## ZrPdAl (P-62c)
r²SCAN results
energy above the ground-state hull: 0.0 meV/atom
E_coh: 5.26 eV per atom
total density of states (TDOS) at E_F: 0.49 per eV per atom
bare electronic specific heat coefficient γ: 3.45 mJ/(mol K²)
crystal density: 7.03 g/cm3

## Ba2Ga4Sr3 (P2_1/c, #14)
r²SCAN results
energy above the ground-state hull: 37 meV/atom
E_coh: 2.73 eV per atom
total density of states (TDOS) at E_F: 0.64 per eV per atom
bare electronic specific heat coefficient γ: 13.50 mJ/(mol K²)
crystal density: 4.15 g/cm3

## EuO4Os (P-1, #2)
r²SCAN results
energy above the ground-state hull: 0.0 meV/atom
E_coh: 5.67 eV per atom
total density of states (TDOS) at E_F: 0.46 per eV per atom
bare electronic specific heat coefficient γ: 6.54 mJ/(mol K²)
crystal density: 8.85 g/cm3

## La3Os (Pnma, #62)
r²SCAN results
energy above the ground-state hull: 22 meV/atom
E_coh: 5.14 eV per atom
total density of states (TDOS) at E_F: 1.11 per eV per atom
bare electronic specific heat coefficient γ: 10.48 mJ/(mol K²)
crystal density: 8.03 g/cm3
formation enthalpy with spin-orbit coupling: -0.152 eV per atom

## Ca2La2Mg3 (Cmmm, #65)
r²SCAN results
energy above the ground-state hull: 53 meV/atom
E_coh: 2.50 eV per atom
total density of states (TDOS) at E_F: 0.66 per eV per atom
bare electronic specific heat coefficient γ: 10.92 mJ/(mol K²)
crystal density: 2.99 g/cm3

## La2Ir3PtAs4 (P-4m2)
r²SCAN results
energy above the ground-state hull: 60 meV/atom
E_coh: 5.56 eV per atom
total density of states (TDOS) at E_F: 0.46 per eV per atom
bare electronic specific heat coefficient γ: 10.9 mJ/(mol K²)
crystal density: 11.79 g/cm3
formation enthalpy with spin-orbit coupling: -0.901 eV per atom

## AuSb2Y6 (P-62m, #189)
r2SCAN+rVV10 results
energy above the ground-state hull: 7 meV/atom
E_coh: 4.83 eV per atom
total density of states (TDOS) at E_F: 0.60 per eV per atom
bare electronic specific heat coefficient γ: 12.69 mJ/(mol K²)
crystal density: 6.48 g/cm3
formation enthalpy with spin-orbit coupling: -0.899 eV per atom

## AgIn2Sc3 (P4/mmm, #123)
r²SCAN results
energy above the ground-state hull: 19 meV/atom
E_coh: 3.74 eV per atom
total density of states (TDOS) at E_F: 0.57 per eV per atom
bare electronic specific heat coefficient γ: 8.10 mJ/(mol K²)
crystal density: 6.06 g/cm3